| Crystal | Symmetry | Theory | Result |
|---|---|---|---|
| C24H36N2NiO8 | P1, No. 1 | r2SCAN+rVV10 | avg. Bader charge (N) -1.06 e; avg. Bader charge (H) 0.15 e; avg. Bader charge (Ni) 1.27 e; avg. Bader charge (C) 0.23 e; avg. Bader charge (O) -1.24 e |
| TiNa2Cl4 | Pbam, No. 55 | HSE | electronic part of the relative permittivity (εel) 2.74; index of refraction 1.65; birefringence magnitude 0.059; sub-gap reflectivity R 0.061; electronic dipole polarizability 14.0 Å³ per formula unit |